Simulation summary

Compound, Symmetry, Case, Method, Remark, Result
SrV2O6, C2/m, "F on O's site, site 4i at 0.32 0 0.85, in the growth that favours it most", r2SCAN with HSE06 band edges, "The perfect crystal gains by a distortion that a defect or a carrier set off in another calculation, so it is probably unstable at 0 K, and these numbers are for the undistorted form", formation energy with Fermi level at valence band top (charge +1) -2.41 eV; formation energy with Fermi level at valence band top (charge 0) 0.07 eV
RuAsP, Pmn21, "C on P's site, in the growth that favours it most", r2SCAN with HSE06 band edges, further charges may be stable, formation energy with Fermi level at valence band top (charge +1) 2.60 eV; formation energy with Fermi level at valence band top (charge -1) 3.91 eV
K-phase YSiO2N, C2/c, "N on the O site (N_O), 8f position, fractional coordinates 0.16, 0.48, 0.7, synthesis conditions most favouring the defect", r2SCAN with HSE06 band edges, "By its imaginary polar vibration the perfect crystal would distort at 0 K, and these numbers are for the undistorted form", formation energy with Fermi level at valence band top (charge -1) 3.65 eV
Li6NBr3, Ibca, "Br vacancy (V_Br), defect on 8d at 0.25, 0.23, 0, under the growth conditions where it forms most easily", r2SCAN with HSE06 band edges, -, formation energy with Fermi level at valence band top (charge +1) -1.63 eV; formation energy with Fermi level at valence band top (charge 0) 0.74 eV; formation energy with Fermi level at valence band top (charge -1) 3.85 eV
Cu2TiSe3, C2/m, "As replacing Se (As_Se), 4i site at (0.24, 0, 0.21), under the growth conditions most favorable for the defect", r2SCAN with HSE06 band edges, -, formation energy with Fermi level at valence band top (charge 0) 0.81 eV; formation energy with Fermi level at valence band top (charge -1) 0.86 eV
ordered Mg0.25Hg0.75S, P-43m, "S vacancy (V_S), growth conditions giving the lowest defect formation energy", r2SCAN+rVV10 with HSE06 band edges, -, formation energy with Fermi level at valence band top (charge +2) -0.46 eV; formation energy with Fermi level at valence band top (charge 0) 1.39 eV; formation energy with Fermi level at valence band top (charge -1) 3.17 eV; formation energy with Fermi level at valence band top (charge -2) 4.70 eV
Ba2CaBi2, Cmc21, "Ca on Ba's site, site 4a at 0 0.04 0, in the growth that favours it most", r2SCAN+rVV10 with HSE06 band edges, -, formation energy with Fermi level at valence band top (charge 0) 0.27 eV
Sr3(BO3)P, P63/mmc, "Li replacing Sr (Li_Sr), 4f site at (1/3, 2/3, 0.6), at the chemical potential limit minimizing the defect formation energy", r2SCAN with HSE06 band edges, further charges may be stable, formation energy with Fermi level at valence band top (charge 0) 1.34 eV; formation energy with Fermi level at valence band top (charge -1) 2.12 eV